Simulation summary

DFT (r2SCAN) run on Ni2MnCa2 [C2/m, monoclinic] finished: average Bader volume per Ca atom = 14.7 Å³, average Bader volume per Mn atom = 21.8 Å³, average Bader volume per Ni atom = 23.7 Å³
r²SCAN+rVV10 run on CeSr2LiSe4 [P2/m, monoclinic] finished: average Bader volume per Li atom = 4.5 Å³, average Bader volume per Sr atom = 19.1 Å³, average Bader volume per Ce atom = 21.3 Å³, average Bader volume per Se atom = 40.0 Å³